First-principles data

formula & symmetry & theory & shortest distance between two atoms [Å] \\
\hline
Co4PtNi8 & C2/m & r2SCAN meta-GGA & 2.435 \\